Computed values

Task: estimate the r2SCAN+rVV10 result for two-layer Fe<sub>3</sub>S<sub>4</sub>.
Answer: shear stiffness 10.0 GPa/nm and spacing between the closest atomic planes of the two layers 3.12 Å